First-principles data

r2SCAN run on Na2Ag2NpSe4 in C2/m finished: cohesion energy = 3.58 eV/atom, crystal density = 6.12 g/cc, formation energy per atom including spin-orbit coupling = -1.086 eV/atom
r2SCAN run on Ba4Sr4Mg in I4/m finished: cohesion energy = 1.87 eV/atom, crystal density = 2.99 g/cc
r2SCAN+rVV10 run on Na2PbUSe4 in #10 finished: cohesion energy = 4.07 eV/atom, crystal density = 6.25 g/cc, formation energy per atom including spin-orbit coupling = -1.273 eV/atom
r2SCAN run on Sr13Ca2 in #2 finished: cohesion energy = 1.82 eV/atom, crystal density = 2.47 g/cc